formula  symmetry  case  measured  method  remark  result
aluminium antimonide  -  -  formation enthalpy -50.2 kJ/mol, or -0.26 eV/atom (zincblende, 300 K)  revPBE  -  formation energy from the elements -0.19 eV per atom
orthorhombic AgSrAsO4  Cmcm, No. 63  -  -  r2SCAN with HSE06 band edges  only lower bounds  n-type doping limit below the CBM 1.37 eV
Cs2AuIF8  Immm  -  -  r2SCAN  -  hole effective mass along a 7.0 m_e; hole effective mass along b 11 m_e
(100)-oriented tetragonal RuSc3Cl4 surface  I4/m, No. 87  -  -  r2SCAN+rVV10  -  electron work function 4.30 eV
trigonal Ca2TlCs3Cl9  P-3m1, No. 164  -  -  HSE06  -  calculated minimum vertical gap between the valence and conduction bands 1.05 eV; calculated energy gap including spin-orbit interaction 0.91 eV
NaBa3SbO6  R-3c  -  -  r2SCAN  -  electron effective mass 0.46 m_e
LaAgSb2  P4/nmm  -  -  r2SCAN+rVV10  -  average vibrational frequency of the lanthanum atoms 108 cm^-1; average vibrational frequency of the silver atoms 87 cm^-1; average vibrational frequency of the antimony atoms 106 cm^-1
tetragonal InZnRu6V4  I4/mmm, No. 139  -  -  PBEsol  -  formation energy from the elements -0.25 eV per atom
VFe6Al5  C2/m  -  -  r2SCAN  -  total magnetic moment per atom 0.00 Bohr magnetons per atom
monoclinic MnSe2O8  C2/m, No. 12  300 K  -  r2SCAN+rVV10  -  volumetric specific heat at constant volume 2.20 MJ/(m³ K)
monoclinic C10H14O3S2  P2_1, No. 4  -  -  r2SCAN+rVV10  -  Pugh's ductility index (B/G) 2.50; longitudinal wave speed c_L 3.61 km s⁻¹; shear-wave speed c_s 1.85 km s⁻¹; Debye sound velocity v_D 2.07 km s⁻¹; Debye temperature T_D 293 K; minimum lattice contribution to the thermal conductivity 0.92 W/mK
largely disordered IrLa on amorphous Al2O3 with 2 O/nm² between them  -  -  -  r2SCAN  a learned potential made the glass; this method failed its lab check  effective work function (EWF) 3.362 eV
Al3.5Bi0.5C3  R-3m, No. 166  random solid solution  -  r2SCAN  The cell didn't keep the structure that is given, since its atoms moved up to 0.9 Å from their sites, so its values are those of a distorted form  formation energy from the elements 0.14 eV per atom
orthorhombic In2ZnHf4  Cmmm, No. 65  -  -  r2SCAN  -  zz component of the Zn electric-field-gradient tensor in its principal axis system -1.00 ×10²¹ V/m²; electric field gradient asymmetry η at the zinc nucleus 0.40; magnitude of the Zn quadrupole coupling constant 2.94 MHz; Zn NQR frequency ν_NQR (highest line) 0.857 MHz; zz component of the In electric-field-gradient tensor in its principal axis system -5.27 ×10²¹ V/m²; electric field gradient asymmetry η at the indium nucleus 0.82
orthorhombic SnZrO4  Cmmm, No. 65  -  -  r2SCAN+rVV10  -  bulk modulus B 214 GPa
Sr2CoNbO6  Fm-3m  (311) surface, ending in half a plane of Nb over SrO3, from the bulk band edges  -  HSE06  -  surface ionization energy 6.60 eV